First-principles data

Compound  Space group  Case  Method  Remark  Work function [eV]
(100)-oriented CaMn4Al8 surface  I4/mmm  CaAl4-terminated, with Al beneath  DFT-r2SCAN  -  4.0
ZrNb8  I4/mmm  (210) surface  DFT-r2SCAN  -  3.9
(112)-oriented Ta4NiGa surface  P4/nbm  nonmagnetic calculation  DFT-r2SCAN  -  4.2
(111)-oriented HfRhCuSn surface  F-43m  terminated by half a plane of Sn, with Cu beneath  DFT-r2SCAN  -  4.9
(100)-oriented VCoNi2Si5 surface  Imm2  5.7 Å thick layer  DFT-r2SCAN  -  4.8
Ho6TlGa2  Immm  (110) surface  DFT-r2SCAN  -  3.6
(20-3)-oriented Ti2BN surface  P2_1/m  -  DFT-r2SCAN  -  3.7
antiperovskite Ba3SnO  Pm-3m  (100) surface, ending in BaSn over Ba2O  r2SCAN+rVV10  -  3.0
(10-10)-oriented MgZr3 surface  R-3m  9.1 Å thick layer  DFT-PBEsol  -  3.7
(10-10)-oriented HfAuAl surface  P-62m  5.8 Å thick layer  DFT-r2SCAN  -  3.9
(10-10)-oriented ScPd2Sn surface  P6_3/mmc  3.9 Å thick layer  DFT-r2SCAN  -  3.9
(101)-oriented Mn5Sn7 surface  I4mm  terminated by half a plane of Sn, with Sn beneath  DFT-r2SCAN  -  4.4
(100)-oriented Ca4Sb2N surface  I4/mmm  11.8 Å thick layer  DFT-PBEsol  -  3.7
TaSn4S5Se5  Cm  sheet, 1 layer  r2SCAN+D3(BJ)  doubtful  5.5
NbCuSe2  P63mc  (11-20) surface, 8.8 Å film  DFT-PBEsol  -  4.4
(100)-oriented Mg2InGa2 surface  P4/mbm  terminated by half a plane of In, with Ga beneath  DFT-r2SCAN  -  4.0